With DFT (r2SCAN), we obtain for NiSi(001) contact to Si(001) with antimony substituted for silicon at the interface (at a coverage of 1.12 × 10¹⁴ atoms cm⁻²) (remark: the contact is strongly strained; a lone dopant may differ; an idealized interface; this method failed its lab check) an energy relative to the main interface site (in place of Si, in the interior of Si) of 1.23 eV, an energy relative to the main interface site (in place of Si, in the seventh atomic layer of Si) of 0.99 eV, an energy relative to the main interface site (in place of Si, in the third atomic layer of Si) of 0.44 eV, an energy relative to the main interface site (in place of Si, in the second atomic layer of Si) of 0.00 eV, an energy relative to the main interface site (in place of Si, in the first atomic layer of Si) of 0.01 eV and an energy relative to the main interface site (in place of Si, in the second atomic layer of NiSi) of 0.28 eV.
Calculations on tetragonal In<sub>3</sub>Pt<sub>4</sub>Sc (I4/mmm) with DFT (r2SCAN) yield a states at the Fermi level of 0.28 per eV per atom.
Calculations on johannsenite (MnCaSi<sub>2</sub>O<sub>6</sub>) (evaluated at temperature T = 600 K) with r²SCAN+U yield a cubic forces at classical thermal displacements percent of harmonic of 20, a four phonon percent of heat carrying phonons scattering of 19 and a tunnelling percent of conductivity of 27.
Calculations on orthorhombic ZnCaBaAs<sub>2</sub> (Cmc2<sub>1</sub>) with hybrid DFT (HSE06) yield a calculated band gap of 1.07 eV.
With r²SCAN+U, we obtain for orthorhombic Fe<sub>2</sub>Sr<sub>2</sub>O<sub>5</sub> (Pbam) an elastic constant (C11) of 202 GPa, an elastic constant (C12) of 60.7 GPa, an elastic constant (C13) of 96.4 GPa, an elastic constant (C22) of 179 GPa, an elastic constant (C23) of 123 GPa and an elastic constant (C33) of 176 GPa.
Calculations on monoclinic Sc<sub>2</sub>Tl<sub>2</sub>TeS<sub>6</sub> (C2/m) (evaluated at temperature T = 300 K) with r²SCAN+rVV10 yield a median speed (heat carriers along the best direction) of 1.3 km/s and a median lifetime (heat carriers along the best direction) of 2.4 ps.
With DFT (r2SCAN), we obtain for triclinic CaGe<sub>2</sub>O<sub>5</sub> (P-1) an electronic permittivity of 3.54, an ionic permittivity of 7.72, a refractive index of 1.88, a birefringence of 0.060, a reflectance below the gap of 0.094 and an electronic polarisability of 9.96 Å³ per formula unit.
Calculations on monoclinic Na<sub>6</sub>H<sub>2</sub>ClF<sub>3</sub> (Cm) with DFT (r2SCAN) yield a volume of 14.4 Å³/atom.
With DFT (r2SCAN), we obtain for a (1 0 0) slab of Heusler BiPd<sub>2</sub>Y (terminated by a half-occupied layer of Pd, with YBi beneath) a tensile surface stress averaged over directions of 0.5 N/m.
Calculations on F at the O position (F<sub>O</sub>) in orthorhombic ZnSe<sub>2</sub>O<sub>5</sub> (zinc diselenite) (Pbcn) (4c lattice site at (0, 0.43, 0.25) in reduced coordinates) with r²SCAN with HSE06 band edges yield a unpaired electrons (charge +1) of 0.00, a unpaired electrons (charge 0) of 1 and a unpaired electrons (charge -1) of 0.00.
With r²SCAN+rVV10, we obtain for Rb2SnTe4 (P21/c) a bulk modulus of 12 GPa.
Calculations on Si<sub>0.62</sub>Al<sub>0.26</sub>Y<sub>0.12</sub>O<sub>1.678</sub>N<sub>0.088</sub> glass with DFT (r2SCAN) (remark: a learned potential made the glass) yield a formation energy of -2.947 eV/atom.
Calculations on the hexagonal Ta<sub>2</sub>AlC(0001)/tetragonal ZnGa<sub>2</sub>Se<sub>4</sub>(100) interface with r²SCAN+rVV10 (remark: this method failed a lab check: work of separation) yield a work of separation of 2.28 J/m².
With DFT (r2SCAN), we obtain for tetragonal Au<sub>4</sub>Ba (I4/mmm) a mean Bader basin volume (Ba) of 26.1 Å³ and a mean Bader basin volume (Au) of 24.1 Å³.
With vdW-DF3-opt2, we obtain for an ultrathin sheet of h-ditungsten trinitride (1L) a cleavage energy of 0.46 J/m2.
Calculations on a (01-12) slab of rhombohedral Ag<sub>2</sub>Sr<sub>3</sub> (R-3) (Sr-terminated, with Ag beneath and, on the other side, Ag-terminated, with Sr beneath) with DFT (r2SCAN) yield a mean surface energy of 0.53 J/m² and a mean tensile surface stress averaged over directions of 0.2 N/m.
With r²SCAN+rVV10 with HSE06 band edges, we obtain for Zn on the Be site (Zn<sub>Be</sub>) in tetragonal BeZn<sub>3</sub>Te<sub>4</sub> (I-42m) (at the defect's most favorable μ limit) a formation energy with Fermi level in mid gap of 0.04 eV.
Calculations on triclinic C<sub>10</sub>H<sub>10</sub>F<sub>2</sub>O<sub>4</sub>S<sub>2</sub> (P-1) with r²SCAN+rVV10 yield an energy above hull of 285 meV/atom, a cohesive energy of 4.71 eV/atom and a density of 1.79 g/cm³.
Calculations on holes in orthorhombic BaSi (barium monosilicide) (Cmcm) with r²SCAN + spin-orbit coupling (remark: The undoped crystal's own electrons and holes change the coefficient by 10 μV/K or more up to 10²⁰ per cm³ at 300 K, up to 10²⁰ at 600 K and up to 10²¹ at 900 K, and the second set's often at heavier doping and lower temperature too. Those values, of which some even have their sign reversed, hang on the overlap, and on giving electrons and holes the same relaxation time. r2SCAN can close a real gap. HSE06 gives these bands no gap) yield a highest power factor over relaxation time (300 K) of 1.2 ×10¹⁰ W/(m K² s), a highest power factor over relaxation time (600 K) of 2.9 ×10¹⁰ W/(m K² s) and a highest power factor over relaxation time (900 K) of 3.1 ×10¹⁰ W/(m K² s).
With r²SCAN+rVV10, we obtain for rhombohedral YAg<sub>2</sub>TlBr<sub>6</sub> (R3) an energy above hull of 46 meV/atom, a cohesive energy of 3.38 eV/atom, a density of 5.36 g/cm³ and a formation energy with spin-orbit coupling of -1.167 eV/atom.
Calculations on Sr2InNbO6 (P21/c) with HSEsol yield a calculated least direct gap of 5.55 eV.
With DFT (r2SCAN), we obtain for trigonal SnAlCaH (P3m1) a nearest neighbours (Al–H) of 1.71 Å, a nearest neighbours (Ca–H) of 2.57 Å and a nearest neighbours (Al–Sn) of 2.64 Å.
Calculations on TiPd5Cu2 (Pbam) with DFT (r2SCAN) yield a formation energy of -0.35 eV/atom.
Calculations on electron transport in monoclinic Ti<sub>3</sub>PbO<sub>7</sub> (P2<sub>1</sub>/m) with r²SCAN + spin-orbit coupling yield a Seebeck coefficient at 300 K (doping 1e+18 per cm³) of -700 μV/K, a Seebeck coefficient at 300 K (doping 1e+19 per cm³) of -502 μV/K, a Seebeck coefficient at 300 K (doping 1e+20 per cm³) of -304 μV/K and a Seebeck coefficient at 300 K (doping 1e+21 per cm³) of -111 μV/K.
With DFT (r2SCAN), we obtain for tetragonal OsV<sub>7</sub> (I4/mmm) an elongation of the equilibrium shape of 1, a flatness of the equilibrium shape of 1.06, a mean surface energy of the equilibrium shape of 2.87 J/m², a formation energy of a 5 nm particle of 0.064 eV per atom and a share of the equilibrium shape on {001} of 9.2 %.
Calculations on a (0 0 1) slab of orthorhombic CoAsS (cobalt sulfarsenide) (Pca2<sub>1</sub>) (S-terminated, with Co beneath, from the bulk band edges) with DFT (r2SCAN) yield a surface ionization energy of 5.66 eV.
Calculations on orthorhombic Ba<sub>2</sub>SiP<sub>3</sub> (Cmce) with r²SCAN+rVV10 yield a mean Bader basin volume (Ba) of 27.3 Å³, a mean Bader basin volume (Si) of 10.6 Å³ and a mean Bader basin volume (P) of 33.0 Å³.
With r²SCAN with HSE06 band edges, we obtain for an O vacancy defect (Vac<sub>O</sub>) in reidite (zirconium silicate) (I4<sub>1</sub>/a) a transition level above valence band (+2/0) of 3.77 eV, a transition level below conduction band (+2/0) of 2.21 eV, a transition level above valence band (0/-1) of 5.28 eV, a transition level below conduction band (0/-1) of 0.70 eV, a transition level above valence band (-1/-2) of 5.97 eV and a transition level below conduction band (-1/-2) of 0.01 eV.
With DFT (r2SCAN), we obtain for monoclinic AlZn<sub>3</sub>Pd<sub>2</sub> (C2/c) (remark: metallic, and in good metals electrons carry most of the heat) a bulk over shear modulus of 3.79, a longitudinal sound speed of 4.74 km/s, a transverse sound speed of 2.10 km/s, a mean sound speed of 2.36 km/s, a Debye temperature of 292 K and a minimum lattice thermal conductivity of 0.85 W/(m K).
Calculations on monoclinic LiNa<sub>5</sub>B<sub>6</sub>O<sub>12</sub> (C2) with DFT (r2SCAN) yield a formation energy of -2.38 eV/atom.
Calculations on trigonal Ti<sub>2</sub>MnBa<sub>3</sub>O<sub>9</sub> (P-3m1) with r²SCAN+U yield a gap slope with pressure of 41.1 meV/GPa, a calculated gap slope with log volume of -7.26 eV, a calculated least direct gap slope with log volume of -7.21 eV, a log moment slope with log volume of 0.72 and a hydrostatic bulk modulus of 177 GPa.
Calculations on tetragonal Ga<sub>2</sub>CuAsSe<sub>2</sub> (I-4m2) (temperature: 300, mass of: Cu, mass: 107.9) with Boltzmann equation in r²SCAN+rVV10, with Cu's mass set to 107.9 yield a share of the lattice thermal conductivity that is tunnelling between modes at 300 K by the Boltzmann equation in r2SCAN, with one element's mass changed of 1.00 %, a share of the heat-carrying phonons' scattering that is by four-phonon collisions at 300 K by the Boltzmann equation in r2SCAN, with one element's mass changed of 14.0 %, a free path beyond which half of the heat is carried at 300 K by the Boltzmann equation in r2SCAN, with one element's mass changed of 126.3 nm, a lattice thermal conductivity along a at 300 K by the Boltzmann equation in r2SCAN, with one element's mass changed of 8.67 W/(m K), a lattice thermal conductivity along b at 300 K by the Boltzmann equation in r2SCAN, with one element's mass changed of 8.67 W/(m K) and a lattice thermal conductivity along c at 300 K by the Boltzmann equation in r2SCAN, with one element's mass changed of 4.84 W/(m K).